Calculations on ScMnAl₈ intermetallic [Amm2] with r2SCAN yield a density of 3.26 g/cm³, an energy above competing phases of 67 meV/atom, a cohesive energy of 3.82 eV/atom and a states at Fermi level of 0.42 per eV per atom. Calculations on AlPSe₄ [P-42c] with r²SCAN and r²SCAN+rVV10 (remark: signs depend on the cell's orientation) yield a Pockels coefficient (r41) of -5.18 pm/V and a Pockels coefficient (r63) of -4.38 pm/V. Calculations on Ni₂TiSn intermetallic [P6₃/mmc] with r2SCAN yield an interband ε2 (3 eV) of 20 and an interband ε2 (5 eV) of 8.4. Calculations on hexagonal magnesium diboride with r2SCAN yield a nearest neighbours (B–B) of 1.77 Å and a nearest neighbours (Mg–B) of 2.49 Å. Calculations on NiPtCu₈ intermetallic [P2/m] with r2SCAN yield a density of 10.72 g/cm³, a mean distance to the nearest neighbour of 2.515 Å, a lattice constant a of 4.372 Å, a lattice constant b of 2.601 Å, a lattice constant c of 10.46 Å and a β of the conventional cell of 97.06 °. With HSE06, we obtain for a N-for-Se substitution in InAgTeSe [Cc] a transition level above valence band (0/-1) of 0.04 eV and a transition level below conduction band (0/-1) of 0.88 eV. Calculations on TiCoRhSn [F-43m] with r2SCAN yield a shear modulus of 71.9 GPa, a Young's modulus of 190 GPa, a Poisson ratio of 0.32, a density of 9.08 g/cm³, a hydrostatic bulk modulus of 181 GPa and a universal anisotropy index of 1.0. With r2SCAN, we obtain for half-Heusler titanium cobalt antimonide a largest shear thickness coupling k2 of 8.6 %, a largest clamped film e31f of 1.66 C/m² and a largest harvesting figure of 10.1 GPa. With r2SCAN, we obtain for Lu₁₁Y₅O₂₄ (lutetium yttrium oxide) [P1] a bulk modulus of 159 GPa. Calculations on LaCeAl2O6 [P4/mmm] with r²SCAN+U yield an energy above hull of 7 meV/atom and a density of 6.61 g/cm³. With r2SCAN, we obtain for Mn₃FeN (manganese iron nitride) [Cmmm] a states at the Fermi level per eV per atom of its element (Mn 3d) of 0.42, a states at the Fermi level per eV per atom of its element (Fe 3d) of 0.67 and a states at the Fermi level per eV per atom of its element (N 2p) of 0.19. Calculations on LaY₂In intermetallic [Pmm2] with r2SCAN yield a density of states within about 0.2 eV of the Fermi level of 1.275 states/eV per atom, a mean Fermi velocity of 2.412 10⁵ m/s, a shear modulus (Hill average) of 21.77 GPa, a Young's modulus (Hill average) of 55.88 GPa, a Drude plasma energy (mean over directions) of 3.150 eV and a resistivity times mean free path, ρλ (mean over directions) of 15.22 10⁻¹⁶ Ω m². Calculations on Sr₆TeSe₅ [C2/m] with r²SCAN+rVV10 yield a volume of 31 Å³ per atom. Calculations on C13H10Br2FNO [P-1] with r²SCAN+rVV10 yield an elastic constant (C45) of 0.7 GPa, an elastic constant (C46) of -0.5 GPa and an elastic constant (C56) of -0.2 GPa. With r2SCAN, we obtain for CaZrGeO5 [P-1] a volume of 13 Å³ per atom. With r2SCAN, we obtain for Mn₃S₄ (manganese sulfide) [Fd-3m] a plasma frequency of 1.93 eV, a rms Fermi velocity of 2.34 ×10⁵ m/s, a resistivity times mean free path of 33.6 ×10⁻¹⁶ Ω m² and a spin polarisation of current of 100 %. With PBEsol, we obtain for VFeB₂ (vanadium iron boride) [Amm2] (at 10 GPa) a lowest optical phonon at the zone centre (negative if imaginary) of 282.9 cm⁻¹. Calculations on In₃AsSe₃ [Pmn2₁] with r²SCAN+rVV10 and r²SCAN yield an elastic constant (C44) of 19.1 GPa, an elastic constant (C55) of 23.5 GPa and an elastic constant (C66) of 5.5 GPa. Calculations on V3O5 [P-1] with r²SCAN+U yield an elastic constant (C24) of 29.5 GPa, an elastic constant (C25) of -9.8 GPa, an elastic constant (C26) of -2.2 GPa, an elastic constant (C34) of -13.5 GPa, an elastic constant (C35) of -0.3 GPa and an elastic constant (C36) of -2.7 GPa. Calculations on CuAl2SbO6 [Pna21] with r²SCAN+rVV10 yield a volume of 10 Å³ per atom. With r²SCAN+rVV10, we obtain for SrCaMgAsP [Cmc21] a formation energy of -1.3 eV per atom. Calculations on half-Heusler PdZrGe with SevenNet-0+D3(BJ) (machine-learned potential) yield a shear modulus (Hill average) of 18.01 GPa, a Young's modulus (Hill average) of 51.81 GPa, an elastic constant C11 of 158.5 GPa, an elastic constant C12 of 132.5 GPa, an elastic constant C44 of 22.44 GPa and a Poisson's ratio (Hill average) of 0.439. With r²SCAN+rVV10, we obtain for Al₀.₆₂Hf₀.₃₈O₁.₂₅N₀.₂₉ glass (remark: a learned potential made the glass) a harmonic heat capacity (100 K) of 0.139 J/(g K), a harmonic heat capacity (150 K) of 0.224 J/(g K), a harmonic heat capacity (200 K) of 0.297 J/(g K), a harmonic heat capacity (250 K) of 0.356 J/(g K), a harmonic heat capacity (300 K) of 0.402 J/(g K) and a harmonic heat capacity (400 K) of 0.463 J/(g K). With r2SCAN, we obtain for Mo₂ThSi₂C [P4/mmm] a plasma frequency of 3.86 eV, a rms Fermi velocity of 4.74 ×10⁵ m/s, a resistivity times mean free path of 16.2 ×10⁻¹⁶ Ω m², a lowest plasma frequency of 3.71 eV, a highest plasma frequency of 3.93 eV and a resistivity times mean free path along best axis of 16.0 ×10⁻¹⁶ Ω m².